Within r²SCAN+rVV10, UCl3·6H2O in P2/c is found to have a 11 component of the elastic stiffness tensor in Voigt notation of 48.3 GPa, a 12 component of the elastic stiffness tensor in Voigt notation of 21.7 GPa, a 13 component of the elastic stiffness tensor in Voigt notation of 20.1 GPa, a 22 component of the elastic stiffness tensor in Voigt notation of 37.2 GPa, a 23 component of the elastic stiffness tensor in Voigt notation of 12.8 GPa and a 33 component of the elastic stiffness tensor in Voigt notation of 39.8 GPa.

Within r²SCAN + SOC, Ba2CaAl2Sb4 in C2/m is found to have a VB spin splitting of 0.00 meV, a spin-splitting parameter α of the valence band of 0.00 eV Å, a conduction-band spin splitting Δc of 0.00 meV and a spin-splitting strength α in the conduction band of 0.00 eV Å.

Within optB86b-vdW, ordered AlP0.5As0.5 in R3m (remark: doubtful: it includes the strain energy of another functional's geometry) is found to have an energy relative to the ordered I-42d structure of 5.687 meV per atom.

P4/mmm TiAl (110)/I4/mmm Bi2O2Se (103) was studied in r²SCAN+rVV10 (remark: this method failed a lab check: work of separation), where its ideal work of separation equals 2.20 J m⁻².

Sc5Pt2Ga5 in C2/m was studied in DFT-r2SCAN, where its lightness (L*) equals 77, its a* value equals 0.00, its yellowness (b*) equals 0.00 and its C* value in CIELAB color space equals 0.00.

Zr10Ga6C in P-31m was studied in DFT-r2SCAN, where its ΔSC equals 0.49 meV, its relative spread of the superconducting gap equals 47 %, its London penetration depth λL equals 110 nm, its coherence length ξ equals 59 nm, its γ (with electron-phonon mass enhancement) equals 50 mJ/(K² mol of formula units) and its electronic density of states N(EF) for both spin directions equals 0.75 per eV per atom.

Within DFT-HSE06, CsRbSc2S4 in Pm is found to have a volume of 25 Å³/atom.

Within DFT-r2SCAN, CoIn8 in I422 is found to have a net spin moment of 0.1 μB/atom.

K3PdIn3O8 in R-3m was studied in r²SCAN shifted to the HSE06 gap, where its direct absorption edge (α = 1 μm⁻¹) equals 3.83 eV, its calculated absorption onset energy minus bandgap equals 0.73 eV, its direct absorption edge (α = 10 μm⁻¹) equals 4.19 eV, its direct optical absorption coefficient α at λ = 589 nm equals 0.00 per μm and its photovoltaic efficiency limit of a 0.5 μm film from direct optical transitions equals 0.5 %.

Within DFT-r2SCAN, Y12Co6Cu in Im-3 is found to have a volume of 24 Å³/atom.

Y2FeCrO6 in P21/c was studied in r²SCAN+U, where its phonon free energy at 50 K equals 65 meV per atom, its phonon free energy at 100 K equals 64 meV per atom, its phonon free energy at 200 K equals 57 meV per atom, its phonon free energy at 298 K equals 41 meV per atom, its phonon free energy at 600 K equals -41 meV per atom and its phonon free energy at 1000 K equals -206 meV per atom.

RbNa2PmI6 in R3 was studied in r²SCAN+rVV10, where its shortest Pm–I bond length equals 3.11 Å, its shortest Na–I bond length equals 3.13 Å and its shortest Rb–I bond length equals 3.51 Å.

Within r²SCAN+U, a K4Fe2O5(011) slab in P21/c (terminated by O over K, from the bulk band edges) is found to have a surface EA of 0.2 eV.

LaNiSb2 in P4/nmm was studied in r²SCAN+SOC, where its DOS within ~0.2 eV of EF equals 0.633 states/eV per atom.

Within DFT-HSE06, Co incorporated on the Mg sublattice (CoMg) in magnesium germanium phosphide (MgGeP2) in I-42d is found to have an acceptor ionization energy (0/-) of 1.66 eV and a (0/-) CTL below the CBM of 0.45 eV.

La8In2Al in C2/m was studied in DFT-r2SCAN, where its magnetization equals 0.013 T and its electron spin polarisation at εF equals 8 %.

HfV4B2 in Cmmm was studied in DFT-r2SCAN, where its formation energy per atom equals -0.5 eV atom⁻¹.

Within r²SCAN+rVV10 with HSE06 band edges, a Sb self-interstitial (Sb_i) in zinc tin antimonide (ZnSnSb2) in I-42d (remark: further charges may be stable) is found to have an acceptor ionization energy (0/-) of 0.46 eV and a (0/-) CTL below the CBM of 0.12 eV.

Within DFT-r2SCAN, Hf3TiSb2P2 in P3m1 is found to have a DOS at EF of 0.25 per eV per atom.

Cu3Au-type MnNi3 ((001) plane strained biaxially by +0.8%) was studied in DFT-r2SCAN (remark: without LO-TO splitting), where its highest-frequency Γ mode without LO–TO splitting equals 297 cm-1.

Within r²SCAN+U, V3O5F in P21 is found to have a calculated energy gap of 0.0 eV.

Within DFT-r2SCAN, Hf2Nb4C3S3 in C2/c is found to have a Hf 5d projected DOS at the Fermi level (states/eV per Hf atom) of 0.27, a Nb 4d projected DOS at the Fermi level (states/eV per Nb atom) of 0.57, a C 2p projected DOS at the Fermi level (states/eV per C atom) of 0.067 and a S 3p projected DOS at the Fermi level (states/eV per S atom) of 0.084.

Ba2Au3In4Sb in P-4m2 was studied in DFT-r2SCAN, where its 5p orbital population per Ba atom (occupied states) equals 6.0, its centre of gravity of the occupied Ba 5p states with respect to the Fermi energy equals -13.93 eV, its 5d orbital population per Au atom (occupied states) equals 9.7, its centre of gravity of the occupied Au 5d states with respect to the Fermi energy equals -4.60 eV, its 5s orbital population per In atom (occupied states) equals 1.4 and its centre of gravity of the occupied In 5s states with respect to the Fermi energy equals -5.33 eV.

Within DFT-r2SCAN, red lead (Pb3O4) in Pbam ((100) plane strained biaxially by +1.5%) is found to have a calculated energy gap of 1.3 eV. When unstrained Pb3O4 (red lead, P42/mbc) is measured, the band gap is 2.14 eV.